Within DFT (LDA), beta-NiZn [Pm3̄m] is found to have a unit-cell volume of 22.26 Å³ and a number of atoms in the cell of 2.